Calculated properties

Q: What does SevenNet-l3i5 (machine-learned potential) give for K₄WO₅ (potassium tungsten oxide) [I4, tetragonal]?
A: The unit-cell volume is 378.7 Å³ and the number of atoms in the cell is 20.

Task: estimate the DFT (PBEsol) result for Pt₃Ge (platinum germanide) [C2/m, monoclinic].
Answer: unit cell volume (16 atoms) 241.3 Å³ and volume per atom 15.08 Å³

Task: estimate the r2SCAN+rVV10 result for Na₂BeSnSe₄ (sodium beryllium tin selenide) [C2, monoclinic].
Answer: cell volume 401.6 Å³ and number of atoms in the cell 16

Q: What does DFT (r2SCAN) give for Mg₂HfIr₂Ag intermetallic [P4/mmm, tetragonal]?
A: The cell volume (Z = 2) is 200.0 Å³.

Task: estimate the DFT (r2SCAN) result for AgPt₂S₃ (silver platinum sulfide) [C2/m, monoclinic].
Answer: unit cell volume (Z = 4) 452.4 Å³

Task: estimate the DFT (PBEsol) result for La₂Pd₅PtGa intermetallic [Cm, monoclinic].
Answer: unit cell volume 332.8 Å³ and number of formula units Z 2

Task: estimate the DFT (PBE) result for VMoN₂ (vanadium molybdenum nitride) [Imm2, orthorhombic].
Answer: unit cell volume (8 atoms) 75.37 Å³

Task: estimate the MACE-MPA-0 (machine-learned potential) result for LaNbO₈TaY [C2, monoclinic].
Answer: conventional cell volume (Z = 2) 322.7 Å³

Q: What does r2SCAN+rVV10 give for Mo₃IrCuAl₃ intermetallic [P3m1, trigonal]?
A: The unit cell volume is 124.1 Å³ and the number of formula units Z is 1.

Task: estimate the DFT (r2SCAN) result for K2TcF6 [P42/mnm].
Answer: volume of the conventional unit cell 335.5 Å³ and number of atoms in the cell 18

Q: What does DFT (PBEsol) give for Cr₃InN (chromium indium nitride) [Pm-3m, cubic]?
A: The conventional cell volume is 58.03 Å³ and the number of formula units Z is 1.

Q: What does DFT (PBEsol) give for CaCoSi2O6 [C2/c]?
A: The unit cell volume is 435.3 Å³, the number of formula units Z is 4 and the volume per atom is 10.88 Å³.

Q: What does DFT (PBEsol) give for Ge₄OS₇ [P1, triclinic]?
A: The unit cell volume (12 atoms) is 269.2 Å³ and the volume per atom is 22.43 Å³.

Task: estimate the DFT (PBE) result for BiRuO₃ (bismuth ruthenium oxide) [R3c, rhombohedral].
Answer: unit cell volume (hexagonal axes) 370.4 Å³ and number of atoms in the cell 30

Q: What does DFT (PBEsol) give for Mn₆InGaN₂ (manganese indium gallium nitride) [P4/mmm, tetragonal]?
A: The unit cell volume (10 atoms) is 108.3 Å³.

Q: What does MACE-MPA-0 (machine-learned potential) give for CNa₂O₇PSn [P2₁/m, monoclinic]?
A: The unit cell volume (24 atoms) is 342.7 Å³.

Task: estimate the DFT (PBEsol) result for CuSn₂As₃ (copper tin arsenide) [Cc, monoclinic].
Answer: volume of the unit cell 606.2 Å³, number of atoms in the cell 24 and volume per atom 25.26 Å³

Q: What does MACE-MPA-0 (machine-learned potential) give for Ir [P63/mmc]?
A: The volume of the conventional unit cell is 57.51 Å³ and the number of atoms in the cell is 4.

Task: estimate the DFT (r2SCAN) result for K2LiNbO4 [Amm2].
Answer: unit cell volume 247.0 Å³ and number of atoms in the cell 16

Q: What does r2SCAN+SOC give for AgSTe₂ [Cm, monoclinic]?
A: The volume of the unit cell is 215.2 Å³ and the number of atoms in the cell is 8.

Task: estimate the DFT (r2SCAN) result for Rb₂Pd₃HfS₆ (rubidium palladium hafnium sulfide) [Fmmm, orthorhombic].
Answer: unit cell volume 2357 Å³ and number of formula units Z 8

Task: estimate the rVV10 result for NbSe₆TaTe₂Zr₂ [P3m1, trigonal].
Answer: volume of the unit cell 614.0 Å³ and number of atoms in the cell 24

Q: What does r2SCAN+rVV10 give for AlNaNi₂RbRh₂Si₃ [P4mm, tetragonal]?
A: The unit cell volume is 182.5 Å³, the number of formula units Z is 1 and the volume per atom is 18.25 Å³.

Q: What does r2SCAN+U give for LiCr₂F₆ (lithium chromium fluoride) [Pc, monoclinic]?
A: The conventional cell volume is 203.2 Å³, the number of atoms in the cell is 18 and the volume per atom is 11.29 Å³.